DFT results

Crystal & Space group & Case & Theory & Remark & Result \\
\hline
D022 MoNi3 & I4/mmm & - & LDA & - & density of states within about 0.4 eV of the Fermi level 0.791 states/eV per atom \\
Nb-Ta-Cu-Al compound NbTaCu2Al4 & C2 & - & HSE06 & - & density of states within about 0.4 eV of the Fermi level 0.508 states/eV per atom \\
LaCu$_3$Ga$_4$ & P4/mmm & neutral Cu-on-Ga antisite defect, supercell size: 32 atoms & PBEsol & - & density of states within about 0.4 eV of the Fermi level 0.449 states/eV per atom \\
Cr$_2$CoB$_2$ & P4/mbm & neutral Co vacancy, supercell size: 40 atoms & PBEsol & - & density of states within about 0.4 eV of the Fermi level 0.961 states/eV per atom; spin polarisation near the Fermi level -11.95 %; net spin moment of the cell 4.558 μB; largest spin moment on one atom 0.404 μB \\
TiSn$_3$NbS$_{10}$ & P3m1 & neutral Sn vacancy (site 1 of 3), supercell size: 45 atoms & HSE06+D3(BJ) & doubtful: a missing or small moment may come from starting with too little spin, or none & density of states within about 0.4 eV of the Fermi level 0.318 states/eV per atom \\
ScRhSn & Pnma & - & HSE06 & - & density of states within about 0.4 eV of the Fermi level 0.303 states/eV per atom \\
Cu$_{15}$In$_4$ & P4/mmm & - & mBEEF & - & density of states within about 0.4 eV of the Fermi level 0.299 states/eV per atom \\
BaSrNi$_4$Zn$_6$ & Amm2 & - & vdW-DF2 & - & density of states within about 0.4 eV of the Fermi level 0.550 states/eV per atom \\
K$_2$ZrTaO$_6$ & Fm$\bar{3}$m & Hf-for-Zr substitution, site fraction 1/4 & HSEsol & - & density of states within about 0.4 eV of the Fermi level 0.380 states/eV per atom \\
La$_4$SnSbSe$_2$ & P2/m & neutral Sb vacancy, supercell size: 32 atoms & PBEsol & - & density of states within about 0.4 eV of the Fermi level 0.520 states/eV per atom \\
Zr$_3$O & P6$_3$22 & Mo-for-Zr substitution, site fraction 1/18 & r2SCAN & - & density of states within about 0.4 eV of the Fermi level 0.628 states/eV per atom \\
PdSe2 & Pa-3 & at 6 GPa & r2SCAN & - & density of states within about 0.4 eV of the Fermi level 0.529 states/eV per atom \\
ZrIrIn$_5$ & P4/mmm & neutral Zr-on-In antisite defect (12-fold site), supercell size: 28 atoms & PBEsol & - & density of states within about 0.4 eV of the Fermi level 0.477 states/eV per atom \\
BaCo2GaAs & Cmme & no spin & N12 & - & density of states within about 0.4 eV of the Fermi level 0.724 states/eV per atom \\
BaSrMg$_5$Hg$_5$ & Pmmm & - & AM05 & - & density of states within about 0.4 eV of the Fermi level 0.485 states/eV per atom \\
WN & Pm-3m & C substituting for N, 1 in 12 & PBEsol & - & density of states within about 0.4 eV of the Fermi level 0.294 states/eV per atom \\
Ag$_6$Zn$_6$Sn & C2/m & neutral Zn vacancy (site 2 of 3), supercell size: 26 atoms & optB88-vdW & - & density of states within about 0.4 eV of the Fermi level 0.303 states/eV per atom \\
TiPtSi & P6$_3$mc & Au-for-Pt substitution, site fraction 1/12 & HSE06 & - & density of states within about 0.4 eV of the Fermi level 0.265 states/eV per atom \\
TiS2 & - & Ta substituting for Ti in a sheet, 11.1% Ta & r2SCAN & - & density of states within about 0.4 eV of the Fermi level 0.347 states/eV per atom \\
Ta$_8$Co$_3$NiAl$_{12}$ & R$\bar{3}$m & at a pressure of 7.5 GPa & PBEsol & - & density of states within about 0.4 eV of the Fermi level 0.711 states/eV per atom \\
Pt$_5$Pd & P4/mmm & - & GAM & - & density of states within about 0.4 eV of the Fermi level 1.656 states/eV per atom \\
Zr6CN5 & P-3m1 & on the lattice of Ti6CN5 & r2SCAN & - & density of states within about 0.4 eV of the Fermi level 0.236 states/eV per atom \\
WPdSi & Pnma & - & r2SCAN & doubtful: it relaxed to a cell whose proportions differ from the given one's by over 8% & density of states within about 0.4 eV of the Fermi level 0.470 states/eV per atom \\
AgSn$_2$TeSe$_3$ & R$\bar{3}$m & neutral Sn-on-Se antisite defect, supercell size: 28 atoms & optPBE-vdW & - & density of states within about 0.4 eV of the Fermi level 0.347 states/eV per atom \\
HfScCu$_2$Si$_2$ & P2$_1$/m & ε$_{biax}$ = -2.4% in the (100) plane & SG4 & - & density of states within about 0.4 eV of the Fermi level 0.449 states/eV per atom \\
TiCr$_2$Mn & F$\bar{4}$3m & neutral Mn-on-Cr antisite defect (next to 4 Cr and 4 Mn), supercell size: 32 atoms & AM05 & - & density of states within about 0.4 eV of the Fermi level 0.718 states/eV per atom \\
Pd$_5$AuAs & P4/mmm & - & BEEF-vdW & - & density of states within about 0.4 eV of the Fermi level 0.523 states/eV per atom \\
TaVPd$_6$ & P4/mmm & Hf-for-Ta substitution, site fraction 1/4 & PBEsol & - & density of states within about 0.4 eV of the Fermi level 0.697 states/eV per atom; net spin moment of the cell 8.016 μB; largest spin moment on one atom 1.927 μB \\
Ti2Sn & P63/mmc & - & BEEF-vdW & - & density of states within about 0.4 eV of the Fermi level 0.938 states/eV per atom \\
Mo2Ru3Si3Ge2 & P2/m & neutral Si vacancy (next to 2 Ge, 4 Mo, 4 Ru and 4 Si), 30-atom cell & PBEsol & - & density of states within about 0.4 eV of the Fermi level 0.627 states/eV per atom \\
Ta$_2$ZnAl & Amm2 & - & BEEF-vdW & - & density of states within about 0.4 eV of the Fermi level 0.501 states/eV per atom \\
Li$_2$YAg & F$\bar{4}$3m & - & r2SCAN & - & density of states within about 0.4 eV of the Fermi level 0.895 states/eV per atom \\